## NiCoAs$_2$S$_2$ (P2$_1$, #4)
r2SCAN results
cell volume: 178.7 Å³
number of formula units Z: 2

## V$_2$SeS (Imm2, #44)
PBEsol results
unit cell volume: 111.1 Å³
number of formula units Z: 2

## Sn$_3$C$_5$ (P$\bar{4}$3m, #215)
PBEsol results
unit cell volume (Z = 1): 102.0 Å³

## LiPr2Ni2 (Immm)
r2SCAN results
unit cell volume (Z = 2): 210.4 Å³

## NdBi$_2$ (Cmce, #64)
r²SCAN+rVV10 results
unit cell volume (Z = 8): 757.9 Å³

## Na$_2$BiAsS$_4$ (P1, #1)
r²SCAN+rVV10 results
unit cell volume: 187.4 Å³
number of atoms in the cell: 8

## TaMo$_3$ (P4/nmm, #129)
r2SCAN results
volume of the conventional unit cell: 129.3 Å³
number of formula units Z: 2

## HfZrGe (P4/nmm, #129)
HSE06 results
unit-cell volume: 118.4 Å³
number of formula units Z: 2
volume per atom: 19.73 Å³

## MnRhIr$_4$ (C2/m, #12)
r2SCAN results
conventional cell volume (Z = 2): 167.5 Å³

## Ca$_3$Pd$_4$Si$_4$ (I$\bar{4}$3m, #217)
r2SCAN results
conventional cell volume (22 atoms): 428.1 Å³

## V2OF5 (Pc)
r²SCAN+U results
unit cell volume (16 atoms): 199.8 Å³

## CaGe(PO$_4$)$_2$ (C2/c, #15)
r2SCAN results
unit cell volume (Z = 4): 553.9 Å³

## InGaPAs (Pmm2, #25)
PET-MAD-S 1.6+D3(BJ) (machine-learned potential) results
unit-cell volume: 95.33 Å³
number of formula units Z: 1

## SrPb2Si2 (P-3m1)
PW91 results
unit-cell volume (Z = 1): 148.4 Å³
volume per atom: 29.68 Å³

## Al$_2$CO (R3m, #160)
SevenNet-l3i5 (machine-learned potential) results
conventional cell volume (hexagonal axes): 140.9 Å³
number of formula units Z: 3

## Cu$_2$TlTe$_2$ (I4/mmm, #139)
PBE results
unit cell volume: 253.9 Å³
number of formula units Z: 2